First-principles data

r²SCAN run on NpSiH (Cmcm, no. 63) finished: unscreened free-electron (Drude) plasma energy = 2.35 eV, lowest principal unscreened plasma frequency = 1.87 eV, lowest plasmon excitation energy = 15.80 eV, solar absorptivity of the opaque material = 51 %, light transmittance τv of a 10 nm layer = 32 %, hyperbolic window width = 0.00 eV